With r2SCAN+rVV10, we obtain for CdS [P4/nmm] a volume of the conventional unit cell (4 atoms) of 86.60 Å³.

With PET-OMat-S (machine-learned potential), we obtain for rhombohedral bismuth a volume of the conventional unit cell (hexagonal axes) of 220.1 Å³ and a number of atoms in the cell of 6.

With HSE06, we obtain for MgCd3Te4 [P-4m2] a volume of the conventional unit cell (8 atoms) of 279.7 Å³.

With HSE06, we obtain for VK$_{3}$Te$_{4}$ [No. 217] a volume of the conventional unit cell of 618.8 Å³, a number of atoms in the cell of 16 and a volume per atom of 38.68 Å³.

With WC, we obtain for Li7O2Cl3 [I4/mmm] a volume of the conventional unit cell (24 atoms) of 303.5 Å³.

Calculations on SnGa$_{2}$InAu$_{2}$ [No. 160] with r2SCAN+rVV10 yield a volume of the conventional unit cell (hexagonal axes, Z = 3) of 383.2 Å³.

Calculations on InGd$_{3}$N [No. 221] with r2SCAN yield a volume of the conventional unit cell (5 atoms) of 115.9 Å³.

Calculations on AcSrO$_{2}$I [No. 107] with r2SCAN yield a volume of the conventional unit cell of 258.2 Å³, a number of formula units Z of 2 and a volume per atom of 25.82 Å³.